{"compound": "chalcopyrite MgSiP2", "space_group": "I-42d, tetragonal", "system": "H_i center", "method": "r2SCAN", "relaxation volume of one H interstitial [Å3]": 4.1, "net cell magnetic moment change ΔM for one added H atom [μ_B]": 0.00}
{"compound": "BiInSn6Te8", "space_group": "Pm, monoclinic", "system": "H_i center", "method": "r2SCAN", "relaxation volume of one H interstitial [Å3]": 18.0, "net cell magnetic moment change ΔM for one added H atom [μ_B]": 0.00}